Simulation summary

Formula & Symmetry & Case & Functional & Remark & Result \\
\hline
amorphous 50Bi₂O₃–50Ta₂O₅ (mol%) & - & - & r2SCAN+rVV10 & a learned potential made the glass & vibrational entropy at 300 K 2.93 k_B per atom; zero-point vibrational energy (ZPVE) 61.6 meV per atom \\
CuAu₄Ga & Cmmm, orthorhombic & - & r2SCAN & - & energy above the hull (EAH) 28 meV per atom; energy of cohesion 3.48 eV/atom; DOS at EF 0.29 per eV per atom; Sommerfeld constant without mass enhancement 4.02 mJ/(mol K²); density ρ 15.83 g cm⁻³; ΔEf with SOC -0.079 eV/atom \\
RuZrVN₂ & R3m, rhombohedral & on the lattice of RuZrNbN2 & PBEsol+DMFT & - & Sommerfeld coefficient γ 33.210 mJ/(mol K²) \\
Sc₂V₄In₃C₃ & C2/c, monoclinic & - & r2SCAN & - & energy above the hull (EAH) 43 meV per atom; energy of cohesion 5.28 eV/atom; DOS at EF 0.56 per eV per atom; Sommerfeld constant without mass enhancement 15.8 mJ/(mol K²); density ρ 6.35 g cm⁻³ \\
Sc₅Sb₄Te & I4/m, tetragonal & - & r2SCAN+rVV10 & - & Cv (T = 50 K) 80 J/(mol K); Cv (T = 100 K) 169 J/(mol K); Cv (T = 200 K) 224 J/(mol K); Cv (T = 298 K) 237 J/(mol K); Cv (T = 600 K) 246 J/(mol K); Cv (T = 1000 K) 248 J/(mol K) \\
V₄AlGeC₂ & P6̄m2, hexagonal & - & r2SCAN & - & energy above the hull (EAH) 4 meV per atom; energy of cohesion 5.73 eV/atom; DOS at EF 0.42 per eV per atom; Sommerfeld constant without mass enhancement 7.92 mJ/(mol K²); density ρ 5.77 g cm⁻³ \\
Hf2MnCo6 & Fmmm & - & r2SCAN & - & energy above the hull (EAH) 54 meV per atom; energy of cohesion 5.14 eV/atom; DOS at EF 0.63 per eV per atom; Sommerfeld constant without mass enhancement 13.41 mJ/(mol K²); density ρ 10.73 g cm⁻³; ΔEf with SOC -0.223 eV/atom \\
ThPo₂Br₂ & C2/m, monoclinic & - & r2SCAN+rVV10 & - & energy above the hull (EAH) 24 meV per atom; energy of cohesion 4.15 eV/atom; DOS at EF 0.21 per eV per atom; Sommerfeld constant without mass enhancement 2.40 mJ/(mol K²); density ρ 7.53 g cm⁻³; ΔEf with SOC -1.273 eV/atom \\
Hf₃Pd₁₂Al & P4/mmm, tetragonal & - & r2SCAN & - & energy above the hull (EAH) 0.0 meV per atom; energy of cohesion 5.33 eV/atom; DOS at EF 0.11 per eV per atom; Sommerfeld constant without mass enhancement 4.2 mJ/(mol K²); density ρ 12.35 g cm⁻³; ΔEf with SOC -0.833 eV/atom \\
SrNiPdAs₂ & P4/nmm, tetragonal & - & r2SCAN & - & energy above the hull (EAH) 58 meV per atom; energy of cohesion 3.99 eV/atom; DOS at EF 0.56 per eV per atom; Sommerfeld constant without mass enhancement 6.60 mJ/(mol K²); density ρ 7.12 g cm⁻³ \\
Sc₈Sn₂Te & C2/m, monoclinic & - & r2SCAN & - & energy above the hull (EAH) 111 meV per atom; energy of cohesion 4.24 eV/atom; DOS at EF 0.64 per eV per atom; Sommerfeld constant without mass enhancement 16.5 mJ/(mol K²); density ρ 4.62 g cm⁻³; ΔEf with SOC -0.512 eV/atom \\
La₂AgAuSn₂ & P3m1, trigonal & - & r2SCAN & - & energy above the hull (EAH) 1 meV per atom; energy of cohesion 4.28 eV/atom; DOS at EF 0.08 per eV per atom; Sommerfeld constant without mass enhancement 1.14 mJ/(mol K²); density ρ 8.55 g cm⁻³; ΔEf with SOC -0.846 eV/atom \\
C₆H₈Cl₆Cu₂N₄ & P1̄, triclinic & -2.4% biaxial strain in the (001) plane, other dimensions held & PBEsol+DMFT & not the ground state & Sommerfeld coefficient γ 28.03 mJ/(mol K²) \\
CaY₂Ag₃In₃ & Amm2, orthorhombic & - & r2SCAN & - & energy above the hull (EAH) 10 meV per atom; energy of cohesion 3.39 eV/atom; DOS at EF 0.48 per eV per atom; Sommerfeld constant without mass enhancement 10.26 mJ/(mol K²); density ρ 6.99 g cm⁻³ \\
Cs₃SmSb₂ & Ibam, orthorhombic & - & harmonic phonons in HSE06 (as a correction to r2SCAN's) & - & high-to-low edge ratio of the lowest-lying vibrational band gap with the HSE06 hybrid functional (1 for a gapless spectrum) 1.2; HSE06 zero-point energy 12.3 meV per atom; vibrational entropy at 298 K (HSE06) 346.8 J/(mol K); HSE06 harmonic constant-volume heat capacity CV at 298 K 148.2 J/(mol K) \\
CaBiO(PO₄) & P1̄, triclinic & - & r2SCAN & - & Cv (T = 50 K) 29.6 J/(mol K); Cv (T = 100 K) 68.8 J/(mol K); Cv (T = 200 K) 116.0 J/(mol K); Cv (T = 298 K) 143.2 J/(mol K); Cv (T = 600 K) 178.4 J/(mol K); Cv (T = 1000 K) 191.2 J/(mol K) \\
Na₂U₂HfTe₆ & C2/m, monoclinic & - & r2SCAN+rVV10 & - & energy above the hull (EAH) 35 meV per atom; energy of cohesion 4.35 eV/atom; DOS at EF 0.08 per eV per atom; Sommerfeld constant without mass enhancement 2.1 mJ/(mol K²); density ρ 6.67 g cm⁻³; ΔEf with SOC -1.053 eV/atom \\
Ag₉In₄ with Au substituted for 7 of the 36 Ag atoms & - & - & r2SCAN & - & (V_compound − V_elements)/V_elements -6.06 %; formation energy relative to the pure elements -0.1016 eV/atom; E_hull (compound itself excluded from the hull) 0.031 eV/atom \\
LiTmSiO₄ & Pnma, orthorhombic & - & r2SCAN & - & Cv (T = 50 K) 18.9 J/(mol K); Cv (T = 100 K) 51.1 J/(mol K); Cv (T = 200 K) 97.3 J/(mol K); Cv (T = 298 K) 123.9 J/(mol K); Cv (T = 600 K) 156.8 J/(mol K); Cv (T = 1000 K) 167.3 J/(mol K) \\
ScRh₆In₅ & Cmmm, orthorhombic & - & r2SCAN & - & energy above the hull (EAH) 0.0 meV per atom; energy of cohesion 4.72 eV/atom; DOS at EF 0.36 per eV per atom; Sommerfeld constant without mass enhancement 10.3 mJ/(mol K²); density ρ 10.43 g cm⁻³ \\
Sc₂SnTe & I4₁/amd, tetragonal & - & r2SCAN+rVV10 & - & energy above the hull (EAH) 36 meV per atom; energy of cohesion 4.64 eV/atom; DOS at EF 0.18 per eV per atom; Sommerfeld constant without mass enhancement 1.68 mJ/(mol K²); density ρ 5.51 g cm⁻³; ΔEf with SOC -1.036 eV/atom \\
D022 NbAl3 & I4/mmm & - & PBEsol+DMFT & - & Sommerfeld coefficient γ 1.524 mJ/(mol K²) \\
SrAu₉Sn₂ & R3̄m, rhombohedral & - & r2SCAN & - & energy above the hull (EAH) 74 meV per atom; energy of cohesion 3.47 eV/atom; DOS at EF 0.32 per eV per atom; Sommerfeld constant without mass enhancement 9.0 mJ/(mol K²); density ρ 13.62 g cm⁻³; ΔEf with SOC -0.211 eV/atom \\
alphaII-vanadyl phosphate (VO(PO4)) & - & - & r2SCAN+rVV10 & - & Cv (T = 50 K) 11.9 J/(mol K); Cv (T = 100 K) 39.2 J/(mol K); Cv (T = 200 K) 84.7 J/(mol K); Cv (T = 298 K) 111.3 J/(mol K); Cv (T = 600 K) 149.8 J/(mol K); Cv (T = 1000 K) 164.5 J/(mol K) \\